* orthorhombic strontium titanate (Amm2): rigid-ion Morse (force field) (remark: doubtful) volume of the unit cell (10 atoms) 120.7 Å³
* Ir3RhIn4 (Im-3m): PET-OMAD-S (machine-learned potential) conventional cell volume (16 atoms) 263.9 Å³
* tetragonal Li₂InBr₃ (P4̄m2): r2SCAN+rVV10 unit cell volume 159.0 Å³, number of atoms in the cell 6
* La2Si2O7 (C2/m): SCAN+rVV10 unit cell volume 318.7 Å³, number of formula units Z 2, volume per atom 14.49 Å³
* cubic ScRhS (F4̄3m): PET-OMat-S (machine-learned potential) conventional cell volume (12 atoms) 209.5 Å³
* HfCr2TiN2 (Pm): DFT (PBEsol) cell volume V 67.36 Å³, number of formula units Z 1
* trigonal Cu₂SnBi (P3̄m1): DFT (PBEsol) cell volume V 156.9 Å³, number of formula units Z 2
* alpha-tantalum hemicarbide (P3̄m1): DFT (PBEsol) unit-cell volume 40.83 Å³, number of atoms in the cell 3